When Hf4FeP [P4/mcc] is calculated with r2SCAN, the average Bader volume of Hf is 17.5 Å^3, the average Bader volume of Fe is 18.5 Å^3 and the average Bader volume of P is 19.6 Å^3.

We ran Stillinger-Weber (force field) on Zn3Hg2STe4 [R3m] and found that its mean atomic volume is 28.3 Å³/atom.

We ran r2SCAN on tetragonal Rh₃Sn [I4/mmm] and found that its plasma frequency ωp is 3.68 eV, its square root of the mean-square Fermi velocity is 3.07 ×10⁵ m/s, its product of electrical resistivity ρ and carrier mean free path λ is 13.7 ×10⁻¹⁶ Ω m², its ωp,min is 3.43 eV, its largest principal value of ωp is 3.80 eV and its ρλ product along the best axis is 12.1 ×10⁻¹⁶ Ω m².

We ran GFN1-xTB (tight binding) on Ge9Si2C [P3m1] (remark: without LO-TO splitting) and found that its highest-frequency Γ mode without LO–TO splitting is 526 cm⁻¹.